Calculated properties

Crystal  Method  Remark  E$_c$ − E$_F$ at the interface [eV]  E$_F$ − E$_v$ at the interface [eV]
RbLaS2(10-14) covered by LiPb(01-12)  r2SCAN+rVV10 with HSE06 band edges  this method failed a lab check: a barrier's change between two metals on one substrate  0.85  2.58
ScPt$_3$ (110) [Pm-3m]/CdO (100) [Fm-3m] contact  r2SCAN+rVV10 with HSE06 band edges  this method failed a lab check: a barrier's change between two metals on one substrate  -1.10  1.98
Y$_3$Ge$_4$ (001) [Cmcm]/KF (100) [Fm-3m] contact  r2SCAN+rVV10 with HSE06 band edges  this method failed a lab check: a barrier's change between two metals on one substrate  0.700  7.70
Zr$_5$Pb$_3$ contact on SiGe (001)  r2SCAN with HSE06 band edges  this method failed its lab check  0.50  0.54